Calculated properties

AMSET in PBEsol with spin-orbit coupling gives NaSbTe2 in R-3m (temperature: 600, carriers: holes, doping: 19) an AMSET-predicted Seebeck coefficient α at nh = 10¹⁹ cm⁻³ and T = 600 K of 541 μV/K.